First-principles data

Task: estimate the r2SCAN result for Tb2Ir2Zn in Immm (remark: 4f moments left out).
Answer: total magnetic moment per formula unit 0.00 μB